Calculated properties

r2SCAN meta-GGA predicts that ZnPt9Ti2 (P4/mmm) has a ΔHf of -0.79 eV per atom. r2SCAN meta-GGA gives Ag3Y3TeS8 (R-3m) a ΔHf of -1.21 eV per atom. r2SCAN+rVV10 predicts that C9H10O3 (P21) has a ΔHf of -0.32 eV per atom. HSE06 hybrid DFT predicts that SnGa2NiAg2La3 (Imm2) (remark: doubtful: it includes the strain energy of another functional's geometry) has a ΔHf of -0.54 eV per atom. BEEF-vdW predicts that Cu2Pd10ReTi3 (Pmmm) (remark: doubtful: it includes the strain energy of another functional's geometry) has a ΔHf of -0.22 eV per atom. r2SCAN meta-GGA predicts that Zn4CuZr5 (P4/mmm) has a ΔHf of -0.27 eV per atom. DFT-LDA predicts that BaMn2SbAs (I4mm) (remark: not the ground state; doubtful: it includes the strain energy of another functional's geometry) has a ΔHf of -0.37 eV per atom. r2SCAN meta-GGA predicts that Sc3SiO (Pm-3m) has a ΔHf of -1.57 eV per atom.